Calculated properties

| Formula | Symmetry | System | Theory | Result |
|---|---|---|---|---|
| SrCdSnSe4 | Ama2 | - | r2SCAN+rVV10 | volume 29.1 Å³ per atom |
| AlBP2 | P-4m2 | ε_biax = -2.25% in the (110) plane, all other strains zero | PET-OMat-S (machine-learned potential) | lowest optical phonon frequency at Γ (imaginary shown as negative) 189.6 cm⁻¹ |